Calculated properties

crystal  space group  system  lab value  method  remark  result
Cu5PtY6  Cmmm, no. 65  -  -  r²SCAN  -  number of electrons in occupied 4d states per Y atom 2.2; band center ε_4d − E_F of occupied Y states -2.12 eV; number of electrons in occupied 5d states per Pt atom 9.0; band center ε_5d − E_F of occupied Pt states -3.65 eV; number of electrons in occupied 3d states per Cu atom 9.7; band center ε_3d − E_F of occupied Cu states -3.10 eV
AuPt2Zn  P4/mmm, no. 123  -  -  r²SCAN  -  mean atoms-in-molecules (AIM) charge on Pt -0.36 e; mean atoms-in-molecules (AIM) charge on Au 0.03 e; mean atoms-in-molecules (AIM) charge on Zn 0.69 e
Cd6Se5Te  P31m, no. 157  -  -  HSE  -  calculated bandgap 1.50 eV
Rb2SrZn2Se4  C2/m  -  -  r²SCAN+rVV10  -  m_e*[010] 0.21 m0; electron effective mass at 10° from [10−1] 0.27 m0; electron effective mass at 28° from [101] 0.29 m0
GeSc18Te28  R3, no. 146  -  -  r²SCAN+rVV10  -  shear modulus of elasticity 22 GPa; Young modulus 54 GPa
Be2EuP2  P-3m1, no. 164  -  -  HSE  -  calculated E_g (one spin channel) 1.32 eV
tetragonal Pt2Si  -  +1% uniaxial strain along [110]  -  GGA-PBEsol  -  average DOS within approximately ±0.2 eV of the Fermi level 0.264 states/eV per atom; avg. Fermi velocity v_F 9.905 10⁵ m/s; energy difference ΔE with respect to the unstrained lattice 1.626 meV/atom; uniaxial stress (+ tensile, − compressive) 3.310 GPa
B2SiW5  I4/mcm, no. 140  -  -  r²SCAN  -  CIE L* 84; a* coordinate in CIELAB color space 0.00; CIELAB yellow-blue coordinate b* 14; chroma C* 14
dolomite (C2CaMgO6)  -  -  refractive index 1.64 (dolomite, orientation-averaged, visible, relative to air), size of the birefringence 0.185 (dolomite, at 589 nm)  HSEsol  of the electrons alone, at long wavelengths  refractive index n 1.62; birefringence δ 0.164
Ti2Ag3  P4/nmm  -  -  r²SCAN  -  hyperbolic window width 0.00 eV; mean interband ε″ (800–2500 nm) 33
Ir6ScSi4  P-6m2, no. 187  -  -  r²SCAN  -  real relative permittivity (n² − k²) at 633 nm 6.4; Im(ε) at 633 nm 24
Zr2CO  R-3m  (0001) surface  -  r²SCAN  -  surface energy γ 1.39 J/m2